Simulation summary

At the HSE06 hybrid DFT level, the point defect Ga_{Nb} in Nb28.57O71.43 glass (at.%) (site average) (remark: this method failed its lab check; a learned potential made the glass; the carrier often lies away from the defect) shows a transition level above valence band (-2/-3) of 4.01 eV, a transition level below conduction band (-2/-3) of 0.30 eV, a transition level above valence band (-3/-4) of 4.21 eV and a transition level below conduction band (-3/-4) of 0.10 eV.

According to HSE06 hybrid DFT, the point defect O_{i} in O2 Rb1 Sm1 (R-3m) (remark: further charges may be stable; 4f levels left out) has a transition level above valence band (+1/0) of 0.58 eV, a transition level below conduction band (+1/0) of 4.35 eV, a transition level above valence band (0/-2) of 3.20 eV and a transition level below conduction band (0/-2) of 1.73 eV.

At the r2SCAN with HSE06 band edges level, Mg on Lu's site in zircon-type LuVO4 (I41/amd) (remark: further charges may be stable) shows a transition level above valence band (0/-1) of 0.96 eV and a transition level below conduction band (0/-1) of 3.52 eV.

According to r2SCAN meta-GGA, a nearest-neighbor Y_{Hf}–La_{Hf} pair in polar orthorhombic HfO2 (Pca21) has a transition level above valence band (0/-2) of 0.27 eV.

At the HSE06 hybrid DFT level, P on Si's site next to a vacancy of Si in HfSiO4 (I41/amd) (remark: P_Si–v_Si(+1) can rearrange into a lower defect; P_Si–v_Si can rearrange into a lower defect) shows a transition level above valence band (+1/0) of 2.05 eV and a transition level below conduction band (+1/0) of 5.19 eV.

According to r2SCAN+rVV10 with HSE06 band edges, the point defect V_{Cd} in ordered Cd0.5Zn0.5Se (Cm) (at (0, 0, 0), Wyckoff 2a) has a transition level above valence band (-1/-2) of 0.92 eV and a transition level below conduction band (-1/-2) of 0.92 eV.

According to r2SCAN+rVV10 with HSE06 band edges, the point defect N_{Se} in ordered SiSe0.5S1.5 (Cm) has a transition level above valence band (0/-1) of 1.05 eV and a transition level below conduction band (0/-1) of 2.44 eV.

At the HSE06 hybrid DFT level, the point defect Zr_{La} in Ba1 La2 O7 Sc2 (P42/mnm) shows a transition level above valence band (+1/-1) of 4.91 eV and a transition level below conduction band (+1/-1) of 0.42 eV.

At the HSE06 hybrid DFT level, the point defect H_{O} in Ga40O60 glass (at.%) (site average) (remark: this method failed its lab check; a learned potential made the glass) shows a transition level above valence band (0/-1) of 3.24 eV, a transition level below conduction band (0/-1) of 0.52 eV, a transition level above valence band (+1/-1) of 3.76 eV and a transition level below conduction band (+1/-1) of -0.01 eV.

According to HSE06 hybrid DFT, the point defect F_{Se} in pyrite-type MgSe2 (Pa-3) (remark: further charges may be stable) has a transition level above valence band (0/-1) of 0.74 eV and a transition level below conduction band (0/-1) of 1.90 eV.

At the HSE06 hybrid DFT level, the point defect Sn_{Sb} in Al2 Cs3 Sb3 (P21/m) (Wyckoff 2e, x = 0.32, y = 0.25, z = 0.46) (remark: further charges may be stable) shows a transition level above valence band (+1/-1) of 0.50 eV and a transition level below conduction band (+1/-1) of 0.76 eV.

At the HSE06 hybrid DFT level, F on O's site next to Ga on Al's site in θ-Al2O3 (C2/m) shows a transition level above valence band (+1/-1) of 5.19 eV and a transition level below conduction band (+1/-1) of 1.38 eV.

At the r2SCAN meta-GGA level, the point defect Ti_{Si} in Si36.36N18.18O45.45 glass (at.%) (site average) (remark: the same calculation in HSE06 failed its lab check in oxides; a learned potential made the glass) shows a transition level above valence band (+1/0) of -0.31 eV, a transition level above valence band (0/-1) of 3.18 eV and a transition level above valence band (-1/-2) of 4.11 eV.

According to DD-RSH-CAM, the point defect V_{O} in Au2 Ba1 O4 (I41/a) has a transition level above valence band (0/-1) of 2.62 eV, a transition level below conduction band (0/-1) of 1.45 eV, a transition level above valence band (-1/-2) of 3.36 eV and a transition level below conduction band (-1/-2) of 0.71 eV.

At the r2SCAN+rVV10 with HSE06 band edges level, the point defect Ti_{Nb} in F3 Nb1 O1 (Cmcm) (remark: further charges may be stable) shows a transition level above valence band (0/-1) of 1.55 eV and a transition level below conduction band (0/-1) of 2.50 eV.

At the HSE06 hybrid DFT level, the point defect V_{O} in Ba5 O21 Si8 (C2/c) (8f site at (0.2, 0.39, 0.65)) (remark: further charges may be stable; The perfect crystal gains by a distortion that a defect or a carrier set off in another calculation, so it is probably unstable at 0 K, and these numbers are for the undistorted form) shows a transition level above valence band (+2/0) of 1.95 eV and a transition level below conduction band (+2/0) of 4.37 eV.

According to r2SCAN with HSE06 band edges, the point defect Ce_{Mg} in C1 Mg1 N2 (R-3m) has a transition level above valence band (+2/+1) of 0.84 eV, a transition level below conduction band (+2/+1) of 4.24 eV, a transition level above valence band (-1/-2) of 4.93 eV, a transition level below conduction band (-1/-2) of 0.15 eV, a transition level above valence band (-2/-3) of 5.05 eV and a transition level below conduction band (-2/-3) of 0.03 eV.

At the DD-RSH-CAM level, the point defect Si_{P} in alpha-ZnP2 (at (0.18, 0.7, 0.44) on the 8b Wyckoff position) shows a transition level above valence band (+1/0) of 0.27 eV, a transition level below conduction band (+1/0) of 1.89 eV, a transition level above valence band (0/-1) of 0.84 eV and a transition level below conduction band (0/-1) of 1.31 eV.

According to r2SCAN meta-GGA, the point defect Ru_{i} in Si42.86N57.14 glass (at.%) (site average) (remark: the same calculation in HSE06 failed its lab check in oxides; a learned potential made the glass) has a transition level above valence band (+3/+2) of -0.54 eV, a transition level above valence band (+2/+1) of 0.48 eV and a transition level above valence band (+1/0) of 1.40 eV.

At the HSE06 hybrid DFT level, the point defect Sb_{In} in Al2 In1 Sb3 (Cc) (remark: further charges may be stable) shows a transition level above valence band (+2/+1) of 0.47 eV, a transition level below conduction band (+2/+1) of 1.15 eV, a transition level above valence band (+1/0) of 0.82 eV and a transition level below conduction band (+1/0) of 0.80 eV.

According to HSE06 hybrid DFT, Cl on O's site in V2O5 (Cc) (site 4a at 0.52 0.16 0.02) has a transition level above valence band (+1/0) of 1.68 eV and a transition level below conduction band (+1/0) of 1.29 eV.

According to r2SCAN with HSE06 band edges, the point defect Rb_{i} in F6 Pd1 Rb2 (Fm-3m) (remark: further charges may be stable) has a transition level above valence band (+1/0) of 2.48 eV and a transition level below conduction band (+1/0) of 2.13 eV.

At the HSE06 hybrid DFT level, the point defect Mn_{Sc} in In1 S6 Sc1 Y2 (R3) (remark: further charges may be stable) shows a transition level above valence band (+3/0) of 0.62 eV, a transition level below conduction band (+3/0) of 2.03 eV, a transition level above valence band (0/-1) of 0.71 eV and a transition level below conduction band (0/-1) of 1.94 eV.

At the DD-RSH-CAM level, the point defect H_{i} in K4(H2P2O7)2·H2O (C2/c) shows a transition level above valence band (+1/-1) of 6.70 eV and a transition level below conduction band (+1/-1) of 3.74 eV.

At the HSE06 hybrid DFT level, the point defect F_{O} in O3 Sn1 Sr1 (Imma) (Wyckoff 4e, x = 0, y = 0.25, z = 0.93) (remark: further charges may be stable; The perfect crystal gains by a distortion that a defect or a carrier set off in another calculation, so it is probably unstable at 0 K, and these numbers are for the undistorted form) shows a transition level above valence band (+1/0) of 3.45 eV and a transition level below conduction band (+1/0) of 0.02 eV.

According to r2SCAN meta-GGA, a nearest-neighbor V_{O}–P_{Si} pair in alpha-quartz SiO2 (P3221) has a transition level above valence band (+1/0) of 4.57 eV.

According to HSE06 hybrid DFT, the point defect W_{Ta} in F1 O3 Ta1 Zn1 (P-1) has a transition level above valence band (+1/0) of 3.99 eV, a transition level below conduction band (+1/0) of 1.99 eV, a transition level above valence band (0/-1) of 4.94 eV, a transition level below conduction band (0/-1) of 1.04 eV, a transition level above valence band (-1/-3) of 5.93 eV and a transition level below conduction band (-1/-3) of 0.05 eV.

According to r2SCAN with HSE06 band edges, the point defect V_{Ca} in rock-salt CaO (Fm-3m) has a transition level above valence band (-1/-2) of 1.44 eV and a transition level below conduction band (-1/-2) of 3.88 eV.

According to DD-RSH-CAM, the point defect Zr_{In} in wurtzite InP (remark: further charges may be stable) has a transition level above valence band (+1/0) of 1.44 eV and a transition level below conduction band (+1/0) of 0.10 eV.

According to HSE06 hybrid DFT, Al on Mg's site in AgMg2InSe4 (I-42m) has a transition level above valence band (+1/0) of 2.18 eV and a transition level below conduction band (+1/0) of 0.04 eV.

According to HSE06 hybrid DFT, O on Sb's site in CdGaSbSe (R3m) has a transition level above valence band (+1/-1) of 0.85 eV and a transition level below conduction band (+1/-1) of 0.12 eV.

According to r2SCAN with HSE06 band edges, the point defect Hf_{Ba} in B2 Ba1 Hf1 O6 (R-3c) has a transition level above valence band (+2/+1) of 4.10 eV, a transition level below conduction band (+2/+1) of 2.50 eV, a transition level above valence band (+1/0) of 4.66 eV, a transition level below conduction band (+1/0) of 1.93 eV, a transition level above valence band (0/-1) of 5.21 eV and a transition level below conduction band (0/-1) of 1.39 eV.